We ran r²SCAN+rVV10 on monolayer GeS on TaS2 and found that its unrelaxed work of separation is 0.376 J/m², its spacing is 2.97 Å, its work function of the contact is 6.10 eV and its change of vacuum level on adding the sheet is -0.725 eV.

We ran DFT-r2SCAN on the (101̄0) MnFeSi surface (P6̄2m, No. 189) (Mn-terminated, with Si beneath) and found that its work function is 4.41 eV.

When La₂Ru₂CP₂ (C2/m, No. 12) is calculated with DFT-r2SCAN, the mean Bader charge (La) is 1.55 e, the mean Bader charge (Ru) is -0.07 e, the mean Bader charge (C) is -1.14 e and the mean Bader charge (P) is -0.91 e.

When LaInO3 (P21/m) is calculated with DFT-r2SCAN, the electrons per atom (filled shells, La 5d) is 1.1, the band centre from the valence band top (filled shells, La 5d) is -1.96 eV, the electrons per atom (filled shells, La 4f) is 0.2, the band centre from the valence band top (filled shells, La 4f) is -1.08 eV, the electrons per atom (filled shells, In 5s) is 0.6 and the band centre from the valence band top (filled shells, In 5s) is -4.43 eV.

We ran DFT-r2SCAN on La₂Pt₄AgSn₃ (P4̄m2, No. 115) and found that its mean Bader basin volume (La) is 22.7 Å³, its mean Bader basin volume (Pt) is 25.2 Å³, its mean Bader basin volume (Ag) is 18.8 Å³ and its mean Bader basin volume (Sn) is 19.6 Å³.

When C₈H₄N₂S₂ (P2₁/c, No. 14) (external pressure of 4.5 GPa) is calculated with rVV10, the mean electron mass is 3.58 electron masses.

We ran DFT-r2SCAN on Y₆GaSn₂ (P6̄2m, No. 189) and found that its elastic constant (C11) is 119 GPa, its elastic constant (C12) is 35.0 GPa, its elastic constant (C13) is 39.9 GPa, its elastic constant (C33) is 90.8 GPa and its elastic constant (C44) is 46.5 GPa.

When Zn₃S₂Se (P6₃mc, No. 186) (external pressure of 8 GPa) is calculated with DFT-PBEsol, the lowest optical phonon at the zone centre (negative if imaginary) is 33.92 cm⁻¹, the mean electronic relative permittivity is 6.388 and the long-wavelength refractive index (mean over directions) is 2.527.

We ran r²SCAN+U+rVV10 on YbCo(OH)₂Cl₂ (Pm, No. 6) and found that its magnetisation is 0.30 T and its spin polarisation at Fermi level is -100 %.

We ran DFT-HSE06 on Ba₈Ru₃N₈ (C2/m, No. 12) and found that its calculated band gap is 0.00 eV.

When Ba₃LaRuIrO₉ (P6₃mc, No. 186) (at 300 kelvin) is calculated with DFT-r2SCAN, the lattice thermal conductivity is 1.0 W/(m K), the isotopically pure lattice thermal conductivity is 1.0 W/(m K), the lattice thermal conductivity in 100 nm grains is 0.96 W/(m K), the lattice thermal diffusivity is 0.45 mm²/s, the isochoric heat capacity is 2.24 MJ/(m³ K) and the heat capacity weighted anharmonic linewidth percent of frequency is 4.3.

When La₂Pd₅Zn₂ (P4/mmm, No. 123) is calculated with DFT-r2SCAN, the mean Bader basin volume (La) is 20.2 Å³, the mean Bader basin volume (Pd) is 19.8 Å³ and the mean Bader basin volume (Zn) is 15.3 Å³.

We ran r²SCAN+rVV10 on Pnnm FeSe2(001) on Fm-3m Mg2Si(110) and found that its work of separation is 1.35 J/m², its shortest distance across is 2.40 Å and its interface dipole is 0.908 eV.

When amorphous B₂O₃/Al₂O₃-doped SiO₂ (16.4 mol% B₂O₃ and 4.8 mol% Al₂O₃) is calculated with r²SCAN+rVV10 (remark: a learned potential made the glass; the cells have voids), the longitudinal speed of sound is 5.25 km/s and the transverse speed of sound is 3.15 km/s.

We ran DFT-r2SCAN on the (111) FeGa₃ surface (P4₂/mnm, No. 136) (spin-paired calculation) (remark: may be polar) and found that its surface energy is 1.40 J/m².

We ran DFT-HSE06 on Cs3TeF8 (I-42m) and found that its sizes of the largest moments within atomic spheres (Te) is 0.18 μB.

When YMnPdP2 (I-4m2) (on the lattice of YMnNiP2) is calculated with DFT (LDA), the density of states within about 0.2 eV of the Fermi level is 0.537 states/eV per atom.

We ran DFT-PBEsol on CsNaOsO₄ (I4̄, No. 82) and found that its mean electron mass is 3.55 electron masses.

When electrons in the conduction band of Ba₂SiP₂ (P2₁/c, No. 14) is calculated with r²SCAN + SOC (remark: The undoped crystal's own electrons and holes change the coefficient by 10 μV/K or more up to 10¹⁸ per cm³ at 600 K and up to 10¹⁹ at 900 K, and the second set's often at heavier doping and lower temperature too. Those values hang on the gap, and on giving electrons and holes the same relaxation time. r2SCAN usually makes a gap too narrow. HSE06 gives these bands a gap of 0.80 eV), the highest power factor over relaxation time (300 K) is 6.3 ×10¹⁰ W/(m K² s), the highest power factor over relaxation time (600 K) is 17 ×10¹⁰ W/(m K² s) and the highest power factor over relaxation time (900 K) is 28 ×10¹⁰ W/(m K² s).

We ran DFT-r2SCAN on the (112) surface of La2CuAuAl6 (P4mm) (ending in CuAu over La2Al4) and found that its work function is 3.83 eV.

We ran DFT-r2SCAN on SnGeS2 (Pmm2) and found that its permittivity at 633 nm (ε1) is 19 and its permittivity at 633 nm (ε2) is 17.

When Mg2NiNb2O8 (C2/c) is calculated with r²SCAN+U, the bulk modulus is 157 GPa.

We ran DFT-PBEsol on AgInAt₄ (I4̄, No. 82) and found that its lowest optical phonon at the zone centre (negative if imaginary) is 19.75 cm⁻¹.

When Ga2Al4N3As3 (P3m1) is calculated with DFT-r2SCAN, the energy of formation is -0.51 eV per atom.